Simulation summary

Q: What does PBEsol give for Pt4SeS3 (I-42m) (remark: doubtful)?
A: The orientationally averaged effective hole mass (harmonic average) is 0.382 m0.

Task: estimate the vdW-DF2 result for C26H16Te2 (P2_1/c).
Answer: orientationally averaged effective hole mass (harmonic average) 2.020 m0